Calculated properties

DFT (r2SCAN) gives C15 NbCr2 [Fd-3m, no. 227] an unscreened plasma energy ħω_pl of 4.0 eV, a root mean square electron velocity on the Fermi surface of 0.28 ×10⁶ m/s, a logarithmic average phonon frequency ω_log of 20 meV, a coupling-weighted RMS phonon energy of 24 meV, an electron-phonon coupling constant λ times mean square phonon energy of 540 meV² and a median phonon energy weighted by α²F(ω)/ω of 22 meV.
PBEsol + spin-orbit coupling gives BiIn3Te2 [I4/mmm] an unscreened plasma energy ħω_pl of 5.5 eV, a root mean square electron velocity on the Fermi surface of 0.96 ×10⁶ m/s, a logarithmic average phonon frequency ω_log of 7.4 meV, a coupling-weighted RMS phonon energy of 9.2 meV, an electron-phonon coupling constant λ times mean square phonon energy of 51 meV² and a median phonon energy weighted by α²F(ω)/ω of 8.6 meV.
DFT (r2SCAN) gives the Zr-Pt-Al compound ZrPtAl [P-62m, no. 189] an unscreened plasma energy ħω_pl of 3.3 eV, a root mean square electron velocity on the Fermi surface of 0.35 ×10⁶ m/s, a logarithmic average phonon frequency ω_log of 13 meV, a coupling-weighted RMS phonon energy of 16 meV, an electron-phonon coupling constant λ times mean square phonon energy of 150 meV² and a median phonon energy weighted by α²F(ω)/ω of 13 meV.